Computed values

Ba2Zn3Al (Cm, #8) was studied in r2SCAN meta-GGA, where its interband ε2 (0.5 eV) equals 50, its interband ε2 (0.75 eV) equals 49, its interband ε2 (1 eV) equals 35, its interband ε2 (1.25 eV) equals 24, its interband ε2 (1.5 eV) equals 20 and its interband ε2 (2 eV) equals 14.
ScNiSn (Pnma, #62) was studied in r2SCAN meta-GGA, where its interband ε2 (0.5 eV) equals 31, its interband ε2 (0.75 eV) equals 21, its interband ε2 (1 eV) equals 23, its interband ε2 (1.25 eV) equals 20, its interband ε2 (1.5 eV) equals 14 and its interband ε2 (2 eV) equals 16.
Within r2SCAN meta-GGA, ThBe13 (Fm-3c) is found to have an interband ε2 (3 eV) of 20 and an interband ε2 (5 eV) of 8.3.
Ti2PdPt9 (P4/mmm, #123) was studied in r2SCAN meta-GGA, where its interband ε2 (0.5 eV) equals 68, its interband ε2 (0.75 eV) equals 50, its interband ε2 (1 eV) equals 50, its interband ε2 (1.25 eV) equals 56, its interband ε2 (1.5 eV) equals 52 and its interband ε2 (2 eV) equals 40.
Within r2SCAN meta-GGA, CaMg2AgIn4 (R-3m) is found to have an interband ε2 (0.5 eV) of 149, an interband ε2 (0.75 eV) of 105, an interband ε2 (1 eV) of 55, an interband ε2 (1.25 eV) of 34, an interband ε2 (1.5 eV) of 22 and an interband ε2 (2 eV) of 14.
AgGa8Al5 (I-4, #82) was studied in r2SCAN meta-GGA, where its interband ε2 (0.5 eV) equals 200, its interband ε2 (0.75 eV) equals 133, its interband ε2 (1 eV) equals 99, its interband ε2 (1.25 eV) equals 72, its interband ε2 (1.5 eV) equals 57 and its interband ε2 (2 eV) equals 40.
ScAu4Zn6 (P-6m2, #187) was studied in r2SCAN meta-GGA, where its interband ε2 (3 eV) equals 9.6 and its interband ε2 (5 eV) equals 4.0.
V3Ir7 (C2/m, #12) was studied in r2SCAN meta-GGA, where its interband ε2 (3 eV) equals 31 and its interband ε2 (5 eV) equals 9.9.
Within r2SCAN meta-GGA, Zr2CuZn16 (R3m) is found to have an interband ε2 (0.5 eV) of 62, an interband ε2 (0.75 eV) of 56, an interband ε2 (1 eV) of 35, an interband ε2 (1.25 eV) of 25, an interband ε2 (1.5 eV) of 25 and an interband ε2 (2 eV) of 23.
Within r2SCAN meta-GGA, Mg3NiIn (Pmma, #51) is found to have an interband ε2 (3 eV) of 11 and an interband ε2 (5 eV) of 2.3.
Within r2SCAN meta-GGA, Sr2IrIn3 (P63/mmc, #194) is found to have an interband ε2 (3 eV) of 12 and an interband ε2 (5 eV) of 7.1.
Within r2SCAN meta-GGA, Sr2NiPt3Al4 (P-4m2, #115) is found to have an interband ε2 (0.5 eV) of 84, an interband ε2 (0.75 eV) of 50, an interband ε2 (1 eV) of 37, an interband ε2 (1.25 eV) of 27, an interband ε2 (1.5 eV) of 20 and an interband ε2 (2 eV) of 16.
ScRuAl2 (P21/m) was studied in r2SCAN meta-GGA, where its interband ε2 (3 eV) equals 16 and its interband ε2 (5 eV) equals 7.7.
Within r2SCAN meta-GGA, Ca3MgPd4 (P4/mmm) is found to have an interband ε2 (0.5 eV) of 44, an interband ε2 (0.75 eV) of 52, an interband ε2 (1 eV) of 39, an interband ε2 (1.25 eV) of 16, an interband ε2 (1.5 eV) of 9.6 and an interband ε2 (2 eV) of 7.3.
Within r2SCAN meta-GGA, Sc4PdPt2Zn (R-3m) is found to have an interband ε2 (3 eV) of 5.3 and an interband ε2 (5 eV) of 13.
YMg4Ag5 (P4/mmm) was studied in r2SCAN meta-GGA, where its interband ε2 (0.5 eV) equals 84, its interband ε2 (0.75 eV) equals 30, its interband ε2 (1 eV) equals 16, its interband ε2 (1.25 eV) equals 12, its interband ε2 (1.5 eV) equals 8.9 and its interband ε2 (2 eV) equals 10.